DFT results

Within DFT (r2SCAN), Ca2NiCoN2 (P4_2/mnm) is found to have a V_zz at the N nucleus of -2.26 ×10²¹ V/m², a (V_xx − V_yy)/V_zz at the N site of 0.20, a N quadrupolar coupling magnitude of 1.11 MHz and a highest N NQR frequency of 0.891 MHz.

Within r2SCAN+rVV10, C10H16MgO14 (P2/m) is found to have a V_zz at the Mg nucleus of 1.06 ×10²¹ V/m², a (V_xx − V_yy)/V_zz at the Mg site of 0.43, a Mg quadrupolar coupling magnitude of 5.11 MHz and a highest Mg NQR frequency of 1.48 MHz.

Within r2SCAN+rVV10, K2Hg3Ge2Se8 (Aea2) is found to have a V_zz at the K nucleus of -0.48 ×10²¹ V/m², a (V_xx − V_yy)/V_zz at the K site of 0.57, a K quadrupolar coupling magnitude of 0.693 MHz, a highest K NQR frequency of 0.365 MHz, a V_zz at the Ge nucleus of 3.11 ×10²¹ V/m² and a (V_xx − V_yy)/V_zz at the Ge site of 0.97.

Ca2Mg3In2 (C2/m) was studied in DFT (r2SCAN), where its V_zz at the Ca nucleus equals -0.80 ×10²¹ V/m², its (V_xx − V_yy)/V_zz at the Ca site equals 0.16, its Ca quadrupolar coupling magnitude equals 0.792 MHz, its highest Ca NQR frequency equals 0.169 MHz, its V_zz at the In nucleus equals 10.8 ×10²¹ V/m² and its (V_xx − V_yy)/V_zz at the In site equals 0.26.

Within DFT (r2SCAN), Mn3Pt4Ga (I4/mmm) is found to have a V_zz at the Ga nucleus of 0.72 ×10²¹ V/m², a (V_xx − V_yy)/V_zz at the Ga site of 0.17, a Ga quadrupolar coupling magnitude of 2.98 MHz and a highest Ga NQR frequency of 1.50 MHz.

Within r2SCAN+rVV10, BiHgTeI (P3m1) is found to have a V_zz at the I nucleus of 16.5 ×10²¹ V/m², a (V_xx − V_yy)/V_zz at the I site of 0.00, an I quadrupolar coupling magnitude of 275 MHz and a highest I NQR frequency of 82.4 MHz.

Pd14AgGe (Amm2) was studied in DFT (r2SCAN), where its V_zz at the Ag nucleus equals 5.29 ×10²¹ V/m², its (V_xx − V_yy)/V_zz at the Ag site equals 0.05, its V_zz at the Ge nucleus equals 2.70 ×10²¹ V/m², its (V_xx − V_yy)/V_zz at the Ge site equals 1, its Ge quadrupolar coupling magnitude equals 12.8 MHz and its highest Ge NQR frequency equals 1.95 MHz.

Y4InSnN2 (P-6m2) was studied in DFT (r2SCAN), where its V_zz at the In nucleus equals -31.4 ×10²¹ V/m², its (V_xx − V_yy)/V_zz at the In site equals 0.00, its In quadrupolar coupling magnitude equals 585 MHz, its highest In NQR frequency equals 97.6 MHz, its V_zz at the Sn nucleus equals -35.8 ×10²¹ V/m² and its (V_xx − V_yy)/V_zz at the Sn site equals 0.00.

Within DFT (r2SCAN), FePt2 (C2/m) is found to have a V_zz at the Fe nucleus of 2.66 ×10²¹ V/m² and a (V_xx − V_yy)/V_zz at the Fe site of 0.29.

CsSrVBr6 (P312) was studied in r2SCAN+U+rVV10, where its V_zz at the Br nucleus equals 19.8 ×10²¹ V/m², its (V_xx − V_yy)/V_zz at the Br site equals 0.39, its Br quadrupolar coupling magnitude equals 148 MHz and its highest Br NQR frequency equals 75.6 MHz.

Na4MgSi2Te6 (C2) was studied in r2SCAN+rVV10, where its V_zz at the Mg nucleus equals 0.47 ×10²¹ V/m², its (V_xx − V_yy)/V_zz at the Mg site equals 0.17, its Mg quadrupolar coupling magnitude equals 2.24 MHz, its highest Mg NQR frequency equals 0.668 MHz, its V_zz at the Si nucleus equals -2.82 ×10²¹ V/m² and its (V_xx − V_yy)/V_zz at the Si site equals 0.02.

YCuIn4 (Cmcm) was studied in DFT (r2SCAN), where its V_zz at the Y nucleus equals 2.89 ×10²¹ V/m², its (V_xx − V_yy)/V_zz at the Y site equals 0.28, its V_zz at the Cu nucleus equals -0.71 ×10²¹ V/m², its (V_xx − V_yy)/V_zz at the Cu site equals 0.08, its Cu quadrupolar coupling magnitude equals 3.80 MHz and its highest Cu NQR frequency equals 1.90 MHz.

Nb3CoC (Cmcm) was studied in DFT (r2SCAN), where its V_zz at the Co nucleus equals -6.46 ×10²¹ V/m², its (V_xx − V_yy)/V_zz at the Co site equals 0.78, its Co quadrupolar coupling magnitude equals 65.6 MHz, its highest Co NQR frequency equals 13.1 MHz, its V_zz at the C nucleus equals -0.10 ×10²¹ V/m² and its (V_xx − V_yy)/V_zz at the C site equals 0.25.

Cu2FeSe4 (Imma) was studied in DFT (r2SCAN), where its V_zz at the Fe nucleus equals 2.05 ×10²¹ V/m² and its (V_xx − V_yy)/V_zz at the Fe site equals 0.12.

K9BiP4S16 (P2_12_12) was studied in r2SCAN+rVV10, where its V_zz at the Bi nucleus equals 4.75 ×10²¹ V/m², its (V_xx − V_yy)/V_zz at the Bi site equals 0.17, its Bi quadrupolar coupling magnitude equals 48.4 MHz and its highest Bi NQR frequency equals 8.05 MHz.

Within r2SCAN+rVV10, C22H26Br2N2O2 (P-1) is found to have a V_zz at the O nucleus of 13.4 ×10²¹ V/m², a (V_xx − V_yy)/V_zz at the O site of 0.39, an O quadrupolar coupling magnitude of 8.27 MHz, a highest O NQR frequency of 2.41 MHz, a V_zz at the N nucleus of -7.34 ×10²¹ V/m² and a (V_xx − V_yy)/V_zz at the N site of 0.10.

CsAgWS4 (P2_1/m) was studied in r2SCAN+rVV10, where its V_zz at the W nucleus equals 8.39 ×10²¹ V/m² and its (V_xx − V_yy)/V_zz at the W site equals 0.05.

YScCo2Ge2 (P-3m1) was studied in DFT (r2SCAN), where its V_zz at the Y nucleus equals -3.83 ×10²¹ V/m², its (V_xx − V_yy)/V_zz at the Y site equals 0.00, its V_zz at the Sc nucleus equals 2.52 ×10²¹ V/m², its (V_xx − V_yy)/V_zz at the Sc site equals 0.00, its Sc quadrupolar coupling magnitude equals 13.4 MHz and its highest Sc NQR frequency equals 2.87 MHz.

Sc2FeIr9 (P4/mmm) was studied in DFT (r2SCAN), where its V_zz at the Sc nucleus equals 0.05 ×10²¹ V/m², its Sc quadrupolar coupling magnitude equals 0.273 MHz, its highest Sc NQR frequency equals 0.057 MHz, its V_zz at the Fe nucleus equals -0.59 ×10²¹ V/m² and its (V_xx − V_yy)/V_zz at the Fe site equals 0.09.

Within DFT (r2SCAN), NbNi4Pt (F-43m) is found to have a V_zz at the Nb nucleus of 0.00 ×10²¹ V/m², a V_zz at the Ni nucleus of -0.54 ×10²¹ V/m², a (V_xx − V_yy)/V_zz at the Ni site of 0.00, a Ni quadrupolar coupling magnitude of 2.11 MHz, a highest Ni NQR frequency of 1.06 MHz and a V_zz at the Pt nucleus of 0.00 ×10²¹ V/m².

Within r2SCAN+rVV10, Cd3SnBr8 (R-3m) is found to have a V_zz at the Cd nucleus of -1.63 ×10²¹ V/m², a (V_xx − V_yy)/V_zz at the Cd site of 0.91, a V_zz at the Sn nucleus of 2.14 ×10²¹ V/m² and a (V_xx − V_yy)/V_zz at the Sn site of 0.00.

Within DFT (r2SCAN), Mg2RhGa6 (P-3m1) is found to have a V_zz at the Mg nucleus of 1.19 ×10²¹ V/m², a (V_xx − V_yy)/V_zz at the Mg site of 0.00, a Mg quadrupolar coupling magnitude of 5.70 MHz, a highest Mg NQR frequency of 1.71 MHz, a V_zz at the Rh nucleus of -3.64 ×10²¹ V/m² and a (V_xx − V_yy)/V_zz at the Rh site of 0.00.

Within r2SCAN+rVV10, LaZr4Se8 (R-3m) is found to have a V_zz at the La nucleus of -4.05 ×10²¹ V/m², a (V_xx − V_yy)/V_zz at the La site of 0.00, a La quadrupolar coupling magnitude of 20.2 MHz and a highest La NQR frequency of 4.33 MHz.

Within DFT (r2SCAN), Sc4TaIr5 (P4/mmm) is found to have a V_zz at the Ta nucleus of 3.09 ×10²¹ V/m², a (V_xx − V_yy)/V_zz at the Ta site of 0.00, a Ta quadrupolar coupling magnitude of 237 MHz and a highest Ta NQR frequency of 50.8 MHz.

Sc6Sn2Ge (P-62m) was studied in DFT (r2SCAN), where its V_zz at the Sn nucleus equals 6.91 ×10²¹ V/m², its (V_xx − V_yy)/V_zz at the Sn site equals 0.00, its V_zz at the Ge nucleus equals -7.34 ×10²¹ V/m², its (V_xx − V_yy)/V_zz at the Ge site equals 0.00, its Ge quadrupolar coupling magnitude equals 34.8 MHz and its highest Ge NQR frequency equals 5.80 MHz.

Within r2SCAN+U, RbK2CeBr6 (P2_1/c) is found to have a V_zz at the Rb nucleus of -2.02 ×10²¹ V/m², a (V_xx − V_yy)/V_zz at the Rb site of 0.41, a Rb quadrupolar coupling magnitude of 6.51 MHz, a highest Rb NQR frequency of 3.35 MHz, a V_zz at the K nucleus of 1.10 ×10²¹ V/m² and a (V_xx − V_yy)/V_zz at the K site of 0.65.

Within DFT (r2SCAN), Ti4FeGe3 (I4/mcm) is found to have a V_zz at the Ti nucleus of -1.47 ×10²¹ V/m², a (V_xx − V_yy)/V_zz at the Ti site of 0.30, a Ti quadrupolar coupling magnitude of 8.76 MHz, a highest Ti NQR frequency of 1.86 MHz, a V_zz at the Fe nucleus of -6.30 ×10²¹ V/m² and a (V_xx − V_yy)/V_zz at the Fe site of 0.00.

Y3AgIn3 (C2/m) was studied in DFT (r2SCAN), where its V_zz at the Ag nucleus equals 6.37 ×10²¹ V/m² and its (V_xx − V_yy)/V_zz at the Ag site equals 0.03.

CuAl2CrTi2S8 (Cm) was studied in DFT (r2SCAN), where its V_zz at the Cu nucleus equals 1.52 ×10²¹ V/m², its (V_xx − V_yy)/V_zz at the Cu site equals 0.44, its Cu quadrupolar coupling magnitude equals 8.08 MHz, its highest Cu NQR frequency equals 4.17 MHz, its V_zz at the Cr nucleus equals -1.26 ×10²¹ V/m² and its (V_xx − V_yy)/V_zz at the Cr site equals 0.18.

Within DFT (r2SCAN), La4ScAg5 (P4/mmm) is found to have a V_zz at the Sc nucleus of 1.91 ×10²¹ V/m², a (V_xx − V_yy)/V_zz at the Sc site of 0.00, a Sc quadrupolar coupling magnitude of 10.2 MHz and a highest Sc NQR frequency of 2.18 MHz.

Within DFT (r2SCAN), Nd3ReO7 (Cmcm) is found to have a V_zz at the Re nucleus of -17.4 ×10²¹ V/m², a (V_xx − V_yy)/V_zz at the Re site of 0.25, a Re quadrupolar coupling magnitude of 816 MHz and a highest Re NQR frequency of 242 MHz.

Within DFT (r2SCAN), Sc3MgPd12 (P4/mmm) is found to have a V_zz at the Mg nucleus of 0.06 ×10²¹ V/m², a (V_xx − V_yy)/V_zz at the Mg site of 0.00, a Mg quadrupolar coupling magnitude of 0.299 MHz and a highest Mg NQR frequency of 0.090 MHz.